Computed values

GdCuOTe (P4/nmm)
functional: r2SCAN
2p-projected electron count per O site in the occupied bands: 4.8
occupied O 2p band center relative to the valence band maximum: -4.55 eV
5s-projected electron count per Te site in the occupied bands: 1.7
occupied Te 5s band center relative to the valence band maximum: -11.91 eV
5p-projected electron count per Te site in the occupied bands: 4.8
occupied Te 5p band center relative to the valence band maximum: -3.42 eV

Ta6VW5 (Immm)
functional: r2SCAN
5d-projected electron count per Ta site in the occupied bands: 4.0
mean energy of the filled tantalum 5d states measured from the Fermi level: -2.12 eV
3d-projected electron count per V site in the occupied bands: 3.8
mean energy of the filled vanadium 3d states measured from the Fermi level: -1.48 eV
5d-projected electron count per W site in the occupied bands: 5.0
mean energy of the filled tungsten 5d states measured from the Fermi level: -2.03 eV

Ca2Zn5Si (Cmcm)
functional: r2SCAN
3d-projected electron count per Zn site in the occupied bands: 10
mean energy of the filled zinc 3d states measured from the Fermi level: -7.40 eV
3p-projected electron count per Si site in the occupied bands: 4.1
mean energy of the filled silicon 3p states measured from the Fermi level: -2.13 eV

La3Pd2Zn2Si4 (Immm)
functional: r2SCAN
3d-projected electron count per Zn site in the occupied bands: 9.9
mean energy of the filled zinc 3d states measured from the Fermi level: -7.57 eV
3p-projected electron count per Si site in the occupied bands: 3.1
mean energy of the filled silicon 3p states measured from the Fermi level: -2.88 eV